Task: estimate the HSE06+D3 result for wurtzite silicon carbide.
Answer: total magnetic moment per formula unit 0.00 Bohr magnetons

Task: estimate the TPSS result for CoPd<sub>3</sub>Si<sub>4</sub>Zr<sub>2</sub> (C222, #21) (remark: another spin order may be lower).
Answer: net moment 1.10 μB/formula unit

Task: estimate the DFT (PBEsol) result for AlSbTa<sub>6</sub> (Pm-3, #200).
Answer: magnetic moment 0.00 μB/formula unit

Task: estimate the r²SCAN+rVV10 result for As<sub>2</sub>Be (I4<sub>1</sub>22, #98).
Answer: net magnetic moment 0.00 μB/formula unit

Q: What does DFT (PBE) give for SiTiV (P4/nmm, #129)?
A: The net magnetic moment is 0.00 μB per formula unit.

Task: estimate the DFT (r2SCAN) result for Ni<sub>2</sub>PdPt<sub>2</sub>Ru (I-4m2, #119) (remark: another spin order may be lower).
Answer: net magnetic moment 2.34 μB/formula unit

Task: estimate the DFT (r2SCAN) result for C<sub>2</sub>N<sub>2</sub> (cyanogen) (Pbca, #61).
Answer: magnetic moment 0.00 μB per formula unit

Task: estimate the DFT (r2SCAN) result for NdAlO3 (R-3c) (remark: 4f moments left out).
Answer: total magnetic moment 0.00 μB/formula unit

Q: What does r²SCAN+rVV10 give for Cr<sub>4</sub>CuInTe<sub>8</sub> (F-43m, #216)?
A: The total spin moment per formula unit is 11.94 μB.

Q: What does DFT (PBE) give for LiNiSi (P-3m1, #164)?
A: The total spin moment is 0.00 μB/formula unit.

Task: estimate the optB88-vdW result for Co<sub>2</sub>CuNi (P4/mmm, #123) (remark: another spin order may be lower).
Answer: net magnetic moment 3.91 μB per formula unit

Task: estimate the r²SCAN+rVV10 result for Ca3Ge4S7 (R3).
Answer: net moment 0.00 μB/formula unit

Task: estimate the r²SCAN+U result for ClF<sub>15</sub>Mn<sub>24</sub>O<sub>32</sub>Si<sub>8</sub> (P1, #1).
Answer: net moment 0.00 μB/formula unit

Task: estimate the r²SCAN+rVV10 result for AcCs<sub>3</sub>Pu<sub>2</sub>Te<sub>6</sub> (C2/m, #12).
Answer: total magnetic moment per formula unit 0.00 μB

Task: estimate the r²SCAN+rVV10 result for CrPdSe<sub>3</sub> (P2<sub>1</sub>/m, #11) (remark: the magnetic order is undecided).
Answer: total magnetic moment 3.1 μB/formula unit

Task: estimate the DFT (PBEsol) result for SmRh3C (Pm-3m) (remark: other calculations of this phase find no net moment).
Answer: magnetic moment 5.15 μB/formula unit

Task: estimate the WC result for Ti3V3GeSi2 (P-62m) (remark: another spin order may be lower).
Answer: magnetic moment per formula unit 1.33 μB

Q: What does vdW-DF-cx give for Mo<sub>2</sub>N<sub>2</sub>Ti (R-3m, #166)?
A: The net magnetic moment is 0.00 μB/formula unit.

Q: What does DFT (r2SCAN) give for KCuPtS3 (P-31m)?
A: The total spin moment is 0.00 μB per formula unit.

Task: estimate the DFT (r2SCAN) result for FeN (iron mononitride) (F-43m, #216).
Answer: total magnetization 0.00 μB per formula unit

Task: estimate the DFT (PBEsol) result for K3BiS3 (P213).
Answer: total magnetic moment 0.00 μB per formula unit

Q: What does DFT (r2SCAN) give for Co<sub>2</sub>Ni<sub>2</sub>Pt (I4/mmm, #139)?
A: The total magnetic moment per formula unit is 5.53 Bohr magnetons.

Task: estimate the r²SCAN+U result for KAlVF6 (Imma).
Answer: magnetic moment 0.00 μB/formula unit

Task: estimate the DFT-LDA result for Br<sub>10</sub>Cl<sub>2</sub>Cs<sub>3</sub>Ir<sub>2</sub>Rb (Pmm2, #25) (remark: doubtful: the smearing may have much effect on the result; another spin order may be lower).
Answer: net moment per formula unit 0.60 μB

Q: What does DFT (r2SCAN) give for Fe3Co2Pt (P4/mmm) (remark: another spin order may be lower)?
A: The magnetic moment per formula unit is 13.02 μB.

Q: What does r²SCAN+SOC give for cubic tetranickel nitride?
A: The net magnetic moment is 1.95 μB per formula unit.

Task: estimate the DFT (r2SCAN) result for B<sub>2</sub>NiTa (Pnma, #62).
Answer: total magnetic moment per formula unit 0.00 Bohr magnetons

Q: What does DFT (r2SCAN) give for Ti2Mo5S13 (P63/m)?
A: The magnetic moment is 0.00 μB/formula unit.

Task: estimate the r²SCAN+rVV10 result for Ba<sub>6</sub>Bi<sub>2</sub>Ir (P2<sub>1</sub>/c, #14).
Answer: magnetic moment per formula unit 0.98 μB

Q: What does DFT (PBEsol) give for BaNd2CuO5 (P4/mbm) (remark: in its own antiferromagnetic order; 4f moments left out)?
A: The magnetic moment is 0.00 μB per formula unit.

Q: What does DFT (r2SCAN) give for K<sub>4</sub>O<sub>3</sub> (C2/m, #12)?
A: The magnetic moment is 0.00 μB/formula unit.

Q: What does DFT (r2SCAN) give for ZnBe4Se5 (Imm2)?
A: The total spin moment is 0.00 μB per formula unit.